Computed values

r²SCAN predicts that monoclinic O3W (P21/c) has a unit cell volume of 435.3 Å³, a number of atoms in the cell of 32 and a volume per atom of 13.60 Å³. BEEF-vdW gives Pt3Cu3Ga2 (Pmmm) a unit cell volume (8 atoms) of 114.4 Å³. r²SCAN gives AgNi9Ta2 (P4/mmm) a unit cell volume (Z = 1) of 144.4 Å³. r²SCAN predicts that ordered Mg0.4Hg0.6Te (I-4m2) has a unit cell volume (20 atoms) of 696.1 Å³ and a volume per atom of 34.81 Å³. SevenNet-0 (machine-learned potential) gives Fe8Co3Pt2Ni3 (Amm2) a unit cell volume of 381.9 Å³, a number of formula units Z of 2 and a volume per atom of 11.93 Å³. GGA-PBE predicts that CdSe (P63/mmc) has a unit cell volume (4 atoms) of 95.32 Å³. GGA-PBEsol gives Al3Ni3TiW (R3m) a unit cell volume (hexagonal axes) of 314.9 Å³ and a number of atoms in the cell of 24. r2SCAN+U+rVV10 gives Cl4CrV (C2/c) a unit cell volume of 533.3 Å³ and a number of formula units Z of 4. LDA gives PbHfS3 (Pm-3m) a unit cell volume of 114.9 Å³ and a number of formula units Z of 1. MACE-MPA-0 (machine-learned potential) gives YGaAlN3 (Imm2) a unit cell volume of 134.8 Å³ and a number of formula units Z of 2. r²SCAN gives CaGeO8Sr5 (Immm) a unit cell volume of 488.2 Å³, a number of formula units Z of 2 and a volume per atom of 16.27 Å³. r²SCAN predicts that TaNi6Ga (P4/mmm) has a unit cell volume (8 atoms) of 92.05 Å³ and a volume per atom of 11.51 Å³. GGA-PBE predicts that AlF3 (Pm-3m) has a unit cell volume of 48.64 Å³ and a number of formula units Z of 1. r²SCAN predicts that Cl4I2Na2Sn (I4/mmm) has a unit cell volume of 561.0 Å³ and a number of formula units Z of 2. r²SCAN predicts that MoSi8Ta2Ti4W (Amm2) has a unit cell volume of 478.2 Å³ and a number of formula units Z of 2. HISS predicts that MoTaW2 (Immm) has a unit cell volume (8 atoms) of 128.5 Å³. rVV10 predicts that antifluorite K2S has a unit cell volume (Z = 4) of 401.4 Å³ and a volume per atom of 33.45 Å³. r²SCAN predicts that CN4Th2 (P-3m1) has a unit cell volume of 114.8 Å³, a number of formula units Z of 1 and a volume per atom of 16.40 Å³. r²SCAN predicts that AsCdNaO4 (Pnma) has a unit cell volume (Z = 4) of 383.3 Å³. PET-MAD-S 1.6 (machine-learned potential) predicts that ordered Ga0.5Al0.5Bi (P3m1) has a unit cell volume (4 atoms) of 129.0 Å³. MACE-MPA-0 (machine-learned potential) predicts that InLi3 (Fm-3m) has a unit cell volume (Z = 4) of 300.5 Å³. r²SCAN gives Li2MgO4Si (I-42m) a unit cell volume (Z = 2) of 161.1 Å³. HSE predicts that perovskite O3VY (Pnma) has a unit cell volume (Z = 4) of 223.8 Å³ and a volume per atom of 11.19 Å³. r2SCAN+rVV10 gives Al3NTe3 (C2221) a unit cell volume (Z = 20) of 3681 Å³.